DFT results

According to r²SCAN+rVV10, Hf2SbSe2 in R-3m has a states at the Fermi level of 0.41 per eV per atom.

According to r2SCAN meta-GGA, Sc3Ru2PtGa3 in P-62m has a states at the Fermi level of 0.60 per eV per atom.

At the r²SCAN+rVV10 level, AgNpI6 in C2/m shows a states at the Fermi level of 0.25 per eV per atom.

According to r2SCAN meta-GGA, SrPdCuZn2 in Imm2, No. 44 has a states at the Fermi level of 0.44 per eV per atom.

At the r2SCAN meta-GGA level, La2Pd4Al5 in Fmmm shows a states at the Fermi level of 0.37 per eV per atom.

According to r2SCAN meta-GGA, CaPd3 in R-3m, No. 166 has a states at the Fermi level of 0.74 per eV per atom.

According to r2SCAN meta-GGA, Fe3NiSi in P213, No. 198 has a states at the Fermi level of 0.71 per eV per atom.

At the r2SCAN meta-GGA level, Sr2PdCuP2 in P-6m2, No. 187 shows a states at the Fermi level of 0.19 per eV per atom.

At the r2SCAN meta-GGA level, HfTiRuIr in F-43m, No. 216 shows a states at the Fermi level of 0.76 per eV per atom.

According to r²SCAN+rVV10, YAuSb in P3m1, No. 156 has a states at the Fermi level of 0.44 per eV per atom.

At the r2SCAN meta-GGA level, CaAgAuGa2 in Imm2, No. 44 shows a states at the Fermi level of 0.47 per eV per atom.

At the r²SCAN+rVV10 level, NaTlUS3 in P21/m, No. 11 shows a states at the Fermi level of 0.33 per eV per atom.

At the r2SCAN meta-GGA level, Zr2Nb4In3C3 in C2/c, No. 15 shows a states at the Fermi level of 0.34 per eV per atom.

At the r2SCAN meta-GGA level, CrMn2GaC in P4/mmm, No. 123 shows a states at the Fermi level of 0.38 per eV per atom.

At the r2SCAN meta-GGA level, Cu15Al4Sn in P4/mmm shows a states at the Fermi level of 0.26 per eV per atom.

According to r2SCAN meta-GGA, LaRh6Sb4 in P-6m2 has a states at the Fermi level of 0.52 per eV per atom.

According to r2SCAN meta-GGA, nickel monogermanide in C2/m, No. 12 has a states at the Fermi level of 0.35 per eV per atom.

At the r2SCAN meta-GGA level, Sr2PdCu6Si in R-3m, No. 166 shows a states at the Fermi level of 0.36 per eV per atom.

At the r2SCAN meta-GGA level, YCo2Si2 in I4/mmm, No. 139 shows a states at the Fermi level of 0.42 per eV per atom.

According to r²SCAN+rVV10, TiTaF in Cm, No. 8 has a states at the Fermi level of 0.75 per eV per atom.

At the r2SCAN meta-GGA level, Zr3Pd12Al in P4/mmm, No. 123 shows a states at the Fermi level of 0.12 per eV per atom.

According to r2SCAN meta-GGA, Ca3PtAl3Ge2 in P-62m, No. 189 has a states at the Fermi level of 0.31 per eV per atom.

At the r2SCAN meta-GGA level, ScNi4Ga8 in I4/mmm, No. 139 shows a states at the Fermi level of 0.33 per eV per atom.

According to r2SCAN meta-GGA, La2Mg4FeRh in Amm2, No. 38 has a states at the Fermi level of 0.58 per eV per atom.